1. 2D heterostructure In2Se3-up/SnSe: r2SCAN+rVV10 (remark: unreliable, as it has next to no gap) adhesion energy 19.43 meV Å⁻², van der Waals gap 3.272 angstrom, interface dipole potential step 0.661 eV
2. ZrSeS on MoTeSe: r2SCAN+rVV10 adhesion energy 15.34 meV Å⁻², van der Waals gap 3.378 angstrom, interface dipole potential step 0.056 eV
3. 2D heterostructure GeH/antimonene: r2SCAN+rVV10 adhesion energy 7.67 meV Å⁻², van der Waals gap 2.878 angstrom, interface dipole potential step -0.024 eV
4. 2D heterostructure MoTeSe/WS2: r2SCAN+rVV10 adhesion energy 17.62 meV Å⁻², van der Waals gap 3.46 angstrom, interface dipole potential step 0.015 eV
5. 2D heterostructure GaS/BiTeBr: r2SCAN+rVV10 adhesion energy 10.79 meV Å⁻², van der Waals gap 3.452 angstrom, interface dipole potential step -0.02 eV
6. 2D heterostructure WTeSe/ZrSeS: r2SCAN+rVV10 adhesion energy 15.45 meV Å⁻², van der Waals gap 3.395 angstrom, interface dipole potential step -0.084 eV
7. LaOBr on WS2: r2SCAN+rVV10 adhesion energy 13.2 meV Å⁻², van der Waals gap 3.41 angstrom, interface dipole potential step -0.0779 eV
8. 2D heterostructure MgCl2/PtO2: r2SCAN+rVV10 adhesion energy 12.4 meV Å⁻², van der Waals gap 3.04 angstrom, interface dipole potential step -0.0642 eV
9. 2D heterostructure WTeSe/PtSe2: r2SCAN+rVV10 adhesion energy 16.16 meV Å⁻², van der Waals gap 3.471 angstrom, interface dipole potential step -0.063 eV
10. PtSe2 on WS2: r2SCAN+rVV10 adhesion energy 16.0 meV Å⁻², van der Waals gap 3.46 angstrom, interface dipole potential step 0.0106 eV
11. 2D heterostructure CdCl2/PtSSe: r2SCAN+rVV10 adhesion energy 11.1 meV Å⁻², van der Waals gap 3.46 angstrom, interface dipole potential step -0.0745 eV